According to r2SCAN, the Y-Mg-Pd compound YMg₅Pd₆ (P2/m) has a plasma frequency of 5.50 eV, a rms Fermi velocity of 6.86 ×10⁵ m/s, a resistivity times mean free path of 11.9 ×10⁻¹⁶ Ω m², a lowest plasma frequency of 4.69 eV, a highest plasma frequency of 5.92 eV and a resistivity times mean free path along best axis of 10.2 ×10⁻¹⁶ Ω m².
At the r2SCAN+rVV10 level, the silver gallium selenide AgGa₂Se₄ (I4̄) shows a plasma frequency of 1.79 eV, a rms Fermi velocity of 1.97 ×10⁵ m/s, a resistivity times mean free path of 34.0 ×10⁻¹⁶ Ω m², a lowest plasma frequency of 1.72 eV, a highest plasma frequency of 1.82 eV and a resistivity times mean free path along best axis of 32.1 ×10⁻¹⁶ Ω m².
According to r2SCAN, La5AuIn4 (P4/mmm) has a plasma frequency of 3.31 eV, a rms Fermi velocity of 4.20 ×10⁵ m/s, a resistivity times mean free path of 23.1 ×10⁻¹⁶ Ω m² and a spin polarisation of current of -7 %.
At the r2SCAN level, the Sc-Hf-Co compound ScHf₃Co₄ (Pmmm) shows a plasma frequency of 4.20 eV, a rms Fermi velocity of 5.19 ×10⁵ m/s, a resistivity times mean free path of 15.3 ×10⁻¹⁶ Ω m², a lowest plasma frequency of 4.10 eV, a highest plasma frequency of 4.35 eV and a resistivity times mean free path along best axis of 14.1 ×10⁻¹⁶ Ω m².
At the r2SCAN level, the calcium hafnium ruthenium oxide CaHfRuO₆ (P3̄1c) shows a plasma frequency of 1.11 eV, a rms Fermi velocity of 1.14 ×10⁵ m/s, a resistivity times mean free path of 48.0 ×10⁻¹⁶ Ω m², a lowest plasma frequency of 0.89 eV, a highest plasma frequency of 1.47 eV and a resistivity times mean free path along best axis of 28.2 ×10⁻¹⁶ Ω m².
According to r2SCAN, the Mg-Rh-Zn compound Mg₈RhZn₂ (C2/m) has a plasma frequency of 5.55 eV, a rms Fermi velocity of 8.13 ×10⁵ m/s, a resistivity times mean free path of 13.7 ×10⁻¹⁶ Ω m², a lowest plasma frequency of 5.02 eV, a highest plasma frequency of 5.90 eV and a resistivity times mean free path along best axis of 12.3 ×10⁻¹⁶ Ω m².
At the r2SCAN level, the Ag-Au-Ga compound Ag₂AuGa₈ (C2/m) shows a plasma frequency of 6.04 eV, a rms Fermi velocity of 9.38 ×10⁵ m/s, a resistivity times mean free path of 13.4 ×10⁻¹⁶ Ω m², a lowest plasma frequency of 5.08 eV, a highest plasma frequency of 7.01 eV and a resistivity times mean free path along best axis of 10.7 ×10⁻¹⁶ Ω m².
According to r2SCAN, the yttrium scandium arsenide YScAs₂ (P4/mmm) has a plasma frequency of 1.93 eV, a rms Fermi velocity of 5.91 ×10⁵ m/s, a resistivity times mean free path of 81.5 ×10⁻¹⁶ Ω m², a lowest plasma frequency of 1.83 eV, a highest plasma frequency of 2.11 eV and a resistivity times mean free path along best axis of 70.1 ×10⁻¹⁶ Ω m².